Computed values

formula	symmetry	system	theory	conduction-band effective mass [m_0]
Sr3MgSe2S2	P4mm	2 + 2 superlattice	WC	0.41